{"formula": "LaMg2Zn4", "sg": "I4/mmm", "xc": "DFT (r2SCAN)", "energy above the convex hull [meV atom⁻¹]": 36, "cohesive energy (E_coh) [eV atom⁻¹]": 2.14, "density of states at the Fermi level [per eV per atom]": 0.38, "unenhanced Sommerfeld coefficient γ [mJ/(mol K²)]": 6.16, "density [g cm⁻³]": 5.50}